We ran r2SCAN on As1 Cu2 O7 P1 [Cm] and found that its net magnetic moment is 0.00 μB per formula unit.
We ran r2SCAN+U on Li4 Nb2 Ni3 O16 Pd3 [C2/m] and found that its net moment is 0.00 μB/formula unit.
When Ga1 N2 Ti1 [P3m1] is calculated with r2SCAN, the net moment is 1.0 μB/formula unit.
We ran r2SCAN+rVV10 on Hf2 N2 Te1 [I4/mmm] and found that its magnetic moment is 0.00 μB per formula unit.
When CdCl2-type NiI$_2$ is calculated with rev-vdW-DF2, the magnetic moment per formula unit is 0.00 μB.
When Fe1 O24 Rh15 [P1] is calculated with r2SCAN+U, the net moment is 0.00 μB/formula unit.
When Ac1 Br6 K3 [R-3] is calculated with r2SCAN0, the magnetic moment per formula unit is 0.00 μB.
When Hf1 N4 Ti4 [I4/m] is calculated with r2SCAN, the total spin moment is 0.00 μB per formula unit.
We ran r2SCAN on Re1 S1 Te1 [P-6m2] and found that its total spin moment is 0.40 μB per formula unit.
We ran HSE06 on Li1 O3 Sb1 [R3c] and found that its net magnetic moment per formula unit is 0.00 μB.
We ran r2SCAN+rVV10 on Ho2 S3 [R-3c] (remark: 4f moments left out) and found that its net magnetic moment is 0.00 μB/formula unit.
We ran r2SCAN on Al1 Fe5 Mn2 [I4/mmm] and found that its magnetic moment is 12.42 μB per formula unit.
When Ba2 Bi1 O6 Sc1 [Fm-3m] is calculated with PBEsol, the magnetic moment is 0.00 μB/formula unit.
We ran r2SCAN on Al2 Cs2 O9 P2 [P-1] and found that its magnetic moment per formula unit is 0.00 μB.
When C2 Mg2 Ti1 [P-3m1] is calculated with r2SCAN, the total magnetic moment is 0.00 μB/formula unit.
We ran HSE06 on wurtz-stannite AgCd$_2$GaS$_4$ and found that its total magnetic moment is 0.00 μB/formula unit.